Formula & Symmetry & Method & Remark & Ratio of bulk modulus to shear modulus & Speed of sound (longitudinal) [km s⁻¹] & Transverse acoustic velocity [km s⁻¹] & Average elastic wave velocity v$_{m}$ [km s⁻¹] & Debye temperature θ$_{D}$ [K] & Minimum lattice thermal conductivity [W/m-K] \\
\hline
Rh$_{5}$Ir$_{2}$Zn & I4/mmm & r2SCAN & metallic, and in good metals electrons carry most of the heat & 1.95 & 5.61 & 3.09 & 3.45 & 427 & 1.1 \\
Y$_{8}$Si$_{3}$Te$_{4}$S & R$\bar{3}$m & r2SCAN+rVV10 & metallic, and in good metals electrons carry most of the heat & 1.52 & 5.02 & 2.97 & 3.29 & 328 & 0.68 \\
C$_{16}$H$_{12}$AgClN$_{2}$O$_{4}$S & P$\bar{1}$ & r2SCAN+rVV10 & - & 3.12 & 3.13 & 1.49 & 1.67 & 225 & 0.70 \\
Mo2IrPt & Pmm2 & r2SCAN & metallic, and in good metals electrons carry most of the heat & 1.76 & 5.87 & 3.34 & 3.71 & 449 & 1.2 \\
barium manganate(V) (Ba$_{3}$Mn$_{2}$O$_{8}$) & R$\bar{3}$m & r2SCAN+U & - & 2.26 & 4.85 & 2.56 & 2.86 & 341 & 0.89 \\
LaMgGeSi & I4$_{1}$/amd & r2SCAN & metallic, and in good metals electrons carry most of the heat & 1.31 & 5.42 & 3.34 & 3.68 & 391 & 0.86 \\
ordered Hf$_{0.5}$Zr$_{0.5}$Pd$_{2}$Zn & P4/mmm & r2SCAN & metallic, and in good metals electrons carry most of the heat & 5.66 & 4.32 & 1.63 & 1.85 & 218 & 0.66 \\
NiZn$_{5}$ & P$\bar{6}$2m & r2SCAN & metallic, and in good metals electrons carry most of the heat & 2.51 & 4.73 & 2.41 & 2.70 & 342 & 0.96 \\
Pt$_{5}$InTe & P4/mmm & r2SCAN & metallic, and in good metals electrons carry most of the heat & 4.14 & 3.79 & 1.62 & 1.83 & 209 & 0.58 \\
C$_{20}$H$_{28}$S$_{4}$ & P$\bar{1}$ & r2SCAN+rVV10 & - & 1.94 & 3.67 & 2.03 & 2.26 & 321 & 0.98 \\
Ca$_{2}$P$_{2}$S$_{6}$ & P2$_{1}$/c & r2SCAN & - & 1.84 & 5.04 & 2.83 & 3.15 & 334 & 0.75 \\
FeGeSbO$_{6}$ & P4$_{2}$nm & r2SCAN+U & - & 1.89 & 7.90 & 4.40 & 4.90 & 667 & 1.9 \\
pyrochlore praseodymium ruthenate & - & r2SCAN & - & 2.38 & 6.65 & 3.45 & 3.86 & 490 & 1.4 \\
Sc$_{2}$Pd$_{3}$ & Cmcm & r2SCAN & metallic, and in good metals electrons carry most of the heat & 4.40 & 4.55 & 1.90 & 2.15 & 248 & 0.70 \\
BaV$_{3}$O$_{8}$ & P2$_{1}$/m & r2SCAN+U & - & 2.21 & 5.21 & 2.77 & 3.09 & 387 & 1.1 \\
LaGaSi & I4$_{1}$md & r2SCAN & metallic, and in good metals electrons carry most of the heat & 1.51 & 5.08 & 3.01 & 3.33 & 352 & 0.78 \\